Simulation summary

At the r2SCAN+rVV10 level, P63/mmc Hf2S(0001) on Fm-3m SrTe(100), fit 2 shows a minimum distance across the interface d_min of 2.95 Å and an interface dipole potential step ΔV of 2.01 eV.